compound, space group, theory, result
ZrNbN₂, No. 59, PBEsol+DMFT, electronic heat capacity coefficient 3.988 mJ/(mol K²)
CuBi, -, r²SCAN, volume change vs. the unreacted elements -6.84 %; enthalpy of formation 16.32 kJ/mol; signed distance to the convex hull of competing phases (negative if stable) 16.4 kJ/mol; elastic modulus 28.6 GPa; bulk modulus 36 GPa; isotropic shear modulus G 10 GPa
Ag₄CdGe₂S₇, No. 9, r²SCAN, vib. entropy (50 K) 109 J/(mol K); vib. entropy (100 K) 225 J/(mol K); vib. entropy (200 K) 402 J/(mol K); vib. entropy (298 K) 525 J/(mol K); vib. entropy (600 K) 759 J/(mol K); vib. entropy (1000 K) 934 J/(mol K)
Rh3Pt7, C2/m, r²SCAN, energy above the ground-state hull 8 meV per atom; atomisation energy per atom 5.63 eV/atom; N(EF) 1.34 per eV per atom; band-structure Sommerfeld coefficient γ_band 31.7 mJ/(mol K²); density 18.63 g/cm^3; formation energy E_f calculated with spin–orbit coupling (SOC) -0.023 eV/atom
BaPd₂In₂, No. 139, r²SCAN, energy above the ground-state hull 33 meV per atom; atomisation energy per atom 3.67 eV/atom; N(EF) 0.47 per eV per atom; band-structure Sommerfeld coefficient γ_band 5.55 mJ/(mol K²); density 7.76 g/cm^3
La3Ir2Ge7, Cmmm, r²SCAN, energy above the ground-state hull 70 meV per atom; atomisation energy per atom 5.18 eV/atom; N(EF) 0.51 per eV per atom; band-structure Sommerfeld coefficient γ_band 14.4 mJ/(mol K²); density 8.56 g/cm^3; formation energy E_f calculated with spin–orbit coupling (SOC) -0.746 eV/atom
YTi₂Ru₃, No. 123, r²SCAN, energy above the ground-state hull 53 meV per atom; atomisation energy per atom 6.01 eV/atom; N(EF) 0.32 per eV per atom; band-structure Sommerfeld coefficient γ_band 4.50 mJ/(mol K²); density 8.43 g/cm^3
MgNi₂O₃(O₂), No. 63, r2SCAN+U, energy above the ground-state hull 188 meV per atom; N(EF) 0.14 per eV per atom; band-structure Sommerfeld coefficient γ_band 2.56 mJ/(mol K²); density 3.49 g/cm^3